First-principles data

| Crystal | Space group | Functional | Remark | Result |
|---|---|---|---|---|
| Li5Zr3S8 | R-3m | DFT (r2SCAN) | - | formation energy from the elements -1.73 eV/atom |
| amorphous In30Zn29Sn27Ge14 oxide | - | r²SCAN+rVV10 | a learned potential made the glass | Cahill–Pohl κ_min at 300 K 0.91 W/(m K); Cahill-Pohl minimum thermal conductivity at high temperature 1.0 W/(m K); longitudinal speed of sound 4.96 km s⁻¹; transverse sound velocity 2.50 km s⁻¹ |
| Sr2Pt5Ga4 | Fmmm | DFT (r2SCAN) | - | average Bader volume of Sr 18.4 Å3; average Bader volume of Pt 24.0 Å3; average Bader volume of Ga 14.8 Å3 |
| Nb15MoO40F | C2, no. 5 | r²SCAN shifted to the HSE06 gap | - | direct absorption onset at α = 1 μm⁻¹ 4.07 eV; calculated absorption onset relative to the band gap 0.77 eV; direct absorption onset at α = 10 μm⁻¹ 4.41 eV; α at 589 nm (direct transitions only) 0.00 per μm; ideal solar cell efficiency for a 0.5 μm thick absorber with direct absorption only 0.1 % |